Calculated properties

Compound  Symmetry  System  Method  Remark  Result
Mg<sub>5</sub>PdAu<sub>4</sub>  P4/mmm  -  r2SCAN  -  resistivity times mean free path along worst axis 11.7 ×10⁻¹⁶ Ω m²
CaCe<sub>3</sub>P<sub>4</sub>  Cmmm  -  r2SCAN  -  states at the Fermi level per eV per atom of its element (Ca 3d) 0.048; states at the Fermi level per eV per atom of its element (Ce 5d) 0.11; states at the Fermi level per eV per atom of its element (Ce 4f) 3.82; states at the Fermi level per eV per atom of its element (P 3p) 0.023
Ca<sub>4</sub>CoO<sub>6</sub>  R-3c  -  r2SCAN+U  -  net moment 0.00 μB/atom
C<sub>7</sub>H<sub>4</sub>Br<sub>2</sub>O  P2<sub>1</sub>/m  +1.5% (010) biaxial strain  HSE06+D3  -  calculated smallest direct gap 3.134 eV; energy relative to the unstrained cell 0.457 meV/atom; mean in-plane stress, positive in tension 0.339 GPa
Pd<sub>6</sub>AuBi<sub>3</sub>  C2/m  -  r2SCAN  -  states at the Fermi level per eV per atom of its element (Pd 4d) 0.41; states at the Fermi level per eV per atom of its element (Au 5d) 0.098; states at the Fermi level per eV per atom of its element (Bi 6s) 0.075; states at the Fermi level per eV per atom of its element (Bi 6p) 0.65
Pnma Ru<sub>4</sub>Si<sub>3</sub>(001)/Fm-3m Ir(110) interface  -  -  r2SCAN+rVV10  -  work of separation 6.08 J/m²; shortest distance across 2.47 Å; contact potential -0.36 eV
Cu<sub>2</sub>AgSn  Pmmn  -  r2SCAN  -  net moment 0.00 μB/atom
CdZn<sub>2</sub>STe<sub>2</sub>  I-4m2  -3% [001] uniaxial strain  PBEsol  without LO-TO splitting  top optical phonon 251 cm-1